Within r²SCAN+U, BaNiO5Y2 (space group Immm) is found to have a unit cell volume of 246.6 Å³, a number of formula units Z of 2 and a volume per atom of 13.70 Å³. Nb2PtS6 (space group C2/m) was studied in r²SCAN+D3(BJ), where its cell volume V equals 345.7 Å³ and its number of atoms in the cell equals 18. Al4SSe2Te (space group P3m1) was studied in PET-OMat-S+D3(BJ) (machine-learned potential), where its cell volume (16 atoms) equals 400.2 Å³ and its volume per atom equals 25.01 Å³. Within r²SCAN+rVV10, CaRuSi (space group P4/nmm) is found to have a conventional cell volume (6 atoms) of 118.6 Å³. As2MgO6 (space group P-31m) was studied in r²SCAN+rVV10, where its unit cell volume equals 88.74 Å³ and its number of formula units Z equals 1. AuBiSn2 (space group P2_1/m) was studied in PET-OMat-S (machine-learned potential), where its cell volume (Z = 2) equals 210.2 Å³. Within PBE, BaSb2 (space group P6/mmm) is found to have a unit cell volume of 109.9 Å³ and a number of atoms in the cell of 3. C2HfSi (space group R3m) was studied in PBEsol, where its volume of the unit cell (hexagonal axes, Z = 3) equals 155.4 Å³. Within HSE06, Al5Co4Ni (space group P4/mmm) is found to have a unit cell volume (Z = 1) of 112.5 Å³. Y2C electride (space group R-3m) was studied in r2SCAN, where its volume of the unit cell (hexagonal axes, 9 atoms) equals 208.6 Å³ and its volume per atom equals 23.18 Å³. FeLiO6Se2 (space group I-42d) was studied in r²SCAN+U, where its cell volume V (80 atoms) equals 1144 Å³ and its volume per atom equals 14.30 Å³. Mg3ZnSi2O8 (space group Cm) was studied in PBEsol, where its cell volume V equals 246.3 Å³ and its number of formula units Z equals 2. Within PBEsol, NbO5V (space group P-1) (remark: doubtful: it relaxed to a cell whose proportions differ from the given one's by over 8%) is found to have a conventional cell volume (Z = 2) of 180.2 Å³ and a volume per atom of 12.87 Å³. Within r2SCAN, Ga3Ru2Sr (space group P6/mmm) is found to have a cell volume of 109.7 Å³, a number of atoms in the cell of 6 and a volume per atom of 18.29 Å³. Ruddlesden-Popper Ba2O4Zr was studied in r²SCAN0, where its volume of the conventional unit cell equals 233.9 Å³, its number of atoms in the cell equals 14 and its volume per atom equals 16.71 Å³. Within PBEsol, Hf4BN (space group Cmmm) is found to have a unit-cell volume (Z = 2) of 194.7 Å³. Within MACE-MPA-0 (machine-learned potential), O5SbTa (space group I4mm) is found to have a cell volume of 265.6 Å³ and a number of atoms in the cell of 14. MgLaIrGe2 (space group I-4m2) was studied in r2SCAN, where its cell volume V (10 atoms) equals 196.7 Å³ and its volume per atom equals 19.67 Å³. Pd8TeS (space group P-4) was studied in r²SCAN+SOC, where its conventional cell volume equals 160.3 Å³ and its number of formula units Z equals 1. Within r2SCAN, B2O6PbSn (space group P-31c) is found to have a cell volume V (20 atoms) of 243.0 Å³ and a volume per atom of 12.15 Å³. Within LDA, InS (indium monosulfide) (space group I4/mcm) is found to have a cell volume of 371.3 Å³ and a number of formula units Z of 8. Within HSE06, Cl6KV (space group F-43m) is found to have a volume of the conventional unit cell of 964.8 Å³ and a number of atoms in the cell of 32. Within PBEsol, F5OPb2 (space group C2/m) is found to have a cell volume V (Z = 4) of 512.4 Å³ and a volume per atom of 16.01 Å³. B8Cr3V9 (space group P2/m) was studied in PBE, where its unit cell volume equals 192.8 Å³, its number of formula units Z equals 1 and its volume per atom equals 9.640 Å³.